First-principles data

Q: What does DFT (r2SCAN) give for AgRhS2 (R3m, rhombohedral)?
A: The avg. Bader vol. (Ag) is 21.2 Å^3, the avg. Bader vol. (Rh) is 13.8 Å^3 and the avg. Bader vol. (S) is 18.9 Å^3.

Q: What does DFT (r2SCAN) give for YMn2PN (Cmcm)?
A: The avg. Bader vol. (Y) is 13.8 Å^3, the avg. Bader vol. (Mn) is 11.4 Å^3, the avg. Bader vol. (P) is 19.6 Å^3 and the avg. Bader vol. (N) is 13.5 Å^3.

Task: estimate the DFT (r2SCAN) result for CaMg9Ni3 (C2/m, monoclinic).
Answer: avg. Bader vol. (Ca) 15.8 Å^3, avg. Bader vol. (Mg) 10.4 Å^3 and avg. Bader vol. (Ni) 46.7 Å^3

Q: What does DFT (r2SCAN) give for MgIn2Sn3 (Cmmm, orthorhombic)?
A: The avg. Bader vol. (Mg) is 8.0 Å^3, the avg. Bader vol. (In) is 26.4 Å^3 and the avg. Bader vol. (Sn) is 32.9 Å^3.

Q: What does r2SCAN+rVV10 give for CsYUSe5 (Cmcm, orthorhombic)?
A: The avg. Bader vol. (Cs) is 37.0 Å^3, the avg. Bader vol. (Y) is 15.0 Å^3, the avg. Bader vol. (U) is 20.1 Å^3 and the avg. Bader vol. (Se) is 34.4 Å^3.

Task: estimate the DFT (r2SCAN) result for Mg16Al12Sb (Cm, monoclinic).
Answer: avg. Bader vol. (Mg) 8.3 Å^3, avg. Bader vol. (Al) 33.7 Å^3 and avg. Bader vol. (Sb) 41.3 Å^3

Q: What does DFT (r2SCAN) give for Mg4Ir2SnGe (P-6m2)?
A: The avg. Bader vol. (Mg) is 6.4 Å^3, the avg. Bader vol. (Ir) is 37.1 Å^3, the avg. Bader vol. (Sn) is 24.1 Å^3 and the avg. Bader vol. (Ge) is 22.2 Å^3.

Task: estimate the r2SCAN+rVV10 result for C15H13Cl2NOS (P-1, triclinic).
Answer: avg. Bader vol. (C) 9.9 Å^3, avg. Bader vol. (H) 6.3 Å^3, avg. Bader vol. (O) 17.6 Å^3, avg. Bader vol. (N) 11.0 Å^3, avg. Bader vol. (S) 23.8 Å^3 and avg. Bader vol. (Cl) 29.3 Å^3

Q: What does DFT (r2SCAN) give for Ag3Zn4In (Pmma, orthorhombic)?
A: The avg. Bader vol. (Ag) is 18.2 Å^3, the avg. Bader vol. (Zn) is 14.4 Å^3 and the avg. Bader vol. (In) is 19.5 Å^3.

Q: What does DFT (r2SCAN) give for La3Si2O8Cl (C2/c, monoclinic)?
A: The avg. Bader vol. (La) is 18.3 Å^3, the avg. Bader vol. (Si) is 2.8 Å^3, the avg. Bader vol. (O) is 14.7 Å^3 and the avg. Bader vol. (Cl) is 30.1 Å^3.

Q: What does DFT (r2SCAN) give for CoPd2Te4 (C2/m, monoclinic)?
A: The avg. Bader vol. (Co) is 12.3 Å^3, the avg. Bader vol. (Pd) is 18.2 Å^3 and the avg. Bader vol. (Te) is 27.1 Å^3.

Task: estimate the DFT (r2SCAN) result for YBiO3 (C2/c, monoclinic).
Answer: avg. Bader vol. (Y) 12.7 Å^3, avg. Bader vol. (Bi) 22.2 Å^3 and avg. Bader vol. (O) 15.6 Å^3